r2SCAN+rVV10 predicts that AgCuAu₂Ba₄As₄ [Imm2, orthorhombic] has a unit-cell volume (Z = 2) of 637.9 Å³.

PBEsol gives Heusler MnCo₂Sb a unit-cell volume of 208.5 Å³, a number of atoms in the cell of 16 and a volume per atom of 13.03 Å³.

r²SCAN predicts that Cu₂₄AsSe₉S₂ [P1, triclinic] has a unit-cell volume of 590.8 Å³ and a number of atoms in the cell of 36.

r²SCAN gives WAuCuTe₄ [P4̄2c, tetragonal] a unit-cell volume of 425.2 Å³ and a number of formula units Z of 2.